First-principles data

Calculations on Co6AgRu2Al6 (space group Fmmm) with DFT-LDA (remark: another spin order may be lower) yield a total spin moment of 7.00 μB per formula unit. Calculations on Cr2PdCu (space group P4/mmm) with EV93 yield a magnetic moment of 0.00 μB per formula unit. With DFT (PBEsol), we obtain for MnRuLaSi2 (space group No. 22) (remark: another spin order may be lower) a total magnetic moment per formula unit of 1.85 μB. With r2SCAN meta-GGA, we obtain for Tl12As (space group No. 204) a magnetic moment per formula unit of 0.00 μB. With optB86b-vdW, we obtain for EuK2GeSe5 (space group No. 14) (remark: in its own antiferromagnetic order) a magnetic moment per formula unit of 0.00 μB. Calculations on TiAu2 (space group I4/mmm) with PBE0 (remark: in its own antiferromagnetic order) yield a net moment per formula unit of 0.00 μB. Calculations on CuCaH (space group No. 63) with r2SCAN meta-GGA yield a magnetic moment per formula unit of 0.00 μB. With DFT (PBEsol), we obtain for Pu2SOF2 (space group No. 115) (remark: another spin order may be lower) a net moment per formula unit of 10.00 μB. With HSEsol, we obtain for Cu15LiCs16Se16 (space group No. 12) a net moment per formula unit of 0.00 μB. With r²SCAN+rVV10, we obtain for 1T-chromium ditelluride (space group No. 164) a total magnetic moment per formula unit of 2.56 μB. With r²SCAN+rVV10, we obtain for VTe3 (space group No. 63) a net moment m per formula unit of 0.00 μB. With HSE06 hybrid DFT, we obtain for CuCaSb (space group No. 194) a net moment per formula unit of 0.00 μB. With r²SCAN+rVV10, we obtain for In2Pt2Ba (space group No. 139) a total spin moment of 0.00 μB/formula unit. Calculations on VMn2O5 (space group No. 62) with r2SCAN meta-GGA (remark: the magnetic order is undecided) yield a M_tot of 0.99 μB per formula unit. With r2SCAN meta-GGA, we obtain for W2Cr3Fe (space group R-3m) a net moment m per formula unit of 3.22 μB. Calculations on CuSr (space group No. 63) with DFT (PBEsol) yield a total magnetic moment per formula unit of 0.00 μB. With r2SCAN meta-GGA, we obtain for Pt3Ni2Mn (space group No. 123) (remark: the magnetic order is undecided) a total spin moment per formula unit of 1.29 μB. With r²SCAN+rVV10, we obtain for In4SbAs3 (space group No. 121) a total magnetic moment of 0.00 μB per formula unit. With r²SCAN+U+rVV10, we obtain for MoTa2O7 (space group No. 15) (remark: the magnetic order is undecided) a magnetic moment per formula unit of 2.0 μB. Calculations on NdCrO3 (space group Pm-3m) with DFT (PBEsol) yield a magnetic moment of 0.00 μB per formula unit. Calculations on MgY2O2Br4 (space group No. 11) with r2SCAN meta-GGA yield a magnetic moment per formula unit of 0.00 μB. Calculations on CaPdAs (space group I41md) with r²SCAN+rVV10 yield a magnetic moment of 0.00 μB/formula unit. With DFT (PBEsol), we obtain for In2B (space group No. 5) a total magnetic moment of 0.00 μB/formula unit. With r²SCAN+U, we obtain for NpK2RbCl6 (space group No. 14) a total spin moment per formula unit of 4.0 μB. With r²SCAN+U, we obtain for WSnMnO6 (space group No. 102) a magnetic moment per formula unit of 5.00 μB. With PBE+U, we obtain for CrTa2Zn2O8 (space group No. 15) a magnetic moment of 0.00 μB/formula unit. Calculations on LaTi2In3 (space group P4/mmm) with DFT (PBEsol) (remark: another spin order may be lower) yield a total spin moment of 0.55 μB/formula unit. Calculations on NbFeO2Se2 (space group No. 65) with SCAN (remark: not the ground state) yield a net magnetic moment of 4.38 μB/formula unit. Calculations on VScF6 (space group No. 162) with r2SCAN meta-GGA (remark: another spin order may be lower) yield a M_tot of 2.0 μB per formula unit. With r²SCAN+U+rVV10, we obtain for WRb3Cl7 (space group No. 127) a magnetic moment of 0.00 μB per formula unit. With r²SCAN+rVV10, we obtain for Ba3B14 (space group No. 123) a M_tot of 0.00 μB per formula unit. With r2SCAN meta-GGA, we obtain for Ti4ZrC5 (space group No. 87) a net magnetic moment of 0.00 μB/formula unit.